Holes in the valence band of Ag2GeS3 (space group Cmc2_1) was studied in HSE06 + spin-orbit coupling, where its thermopower S with 1e+18 carriers/cm³ at 900 K equals 715 μV/K, its thermopower S with 1e+19 carriers/cm³ at 900 K equals 517 μV/K, its thermopower S with 1e+20 carriers/cm³ at 900 K equals 322 μV/K and its thermopower S with 1e+21 carriers/cm³ at 900 K equals 152 μV/K.
Within r2SCAN + spin-orbit coupling, n-type carriers in hexagonal Ge2Sb2Te5 (space group P-3m1) (remark: The undoped crystal's own electrons and holes change the coefficient by 10 μV/K or more up to 10¹⁹ per cm³ at 300 K, up to 10²⁰ at 600 K and up to 10²¹ at 900 K, and the second set's often at heavier doping and lower temperature too. Those values, of which some even have their sign reversed, hang on the gap, and on giving electrons and holes the same relaxation time. r2SCAN usually makes a gap too narrow. HSE06 gives these bands a gap of 0.09 eV) is found to have a thermopower S with 1e+18 carriers/cm³ at 900 K of -5 μV/K, a thermopower S with 1e+19 carriers/cm³ at 900 K of -10 μV/K, a thermopower S with 1e+20 carriers/cm³ at 900 K of -57 μV/K and a thermopower S with 1e+21 carriers/cm³ at 900 K of -103 μV/K.
Electrons in half-Heusler LiInSn (space group F-43m) was studied in r2SCAN + spin-orbit coupling (remark: The undoped crystal's own electrons and holes change the coefficient by 10 μV/K or more up to 10²⁰ per cm³ at 300 K, up to 10²⁰ at 600 K and up to 10²⁰ at 900 K, and the second set's often at heavier doping and lower temperature too. Those values hang on the overlap, and on giving electrons and holes the same relaxation time. r2SCAN can close a real gap. HSE06 gives these bands no gap), where its thermopower S with 1e+18 carriers/cm³ at 900 K equals -36 μV/K, its thermopower S with 1e+19 carriers/cm³ at 900 K equals -39 μV/K, its thermopower S with 1e+20 carriers/cm³ at 900 K equals -62 μV/K and its thermopower S with 1e+21 carriers/cm³ at 900 K equals -91 μV/K.
Within HSE06 + spin-orbit coupling, holes in the valence band of alpha-Zn3(BO3)(PO4) is found to have a thermopower S with 1e+18 carriers/cm³ at 900 K of 788 μV/K, a thermopower S with 1e+19 carriers/cm³ at 900 K of 589 μV/K, a thermopower S with 1e+20 carriers/cm³ at 900 K of 391 μV/K and a thermopower S with 1e+21 carriers/cm³ at 900 K of 194 μV/K.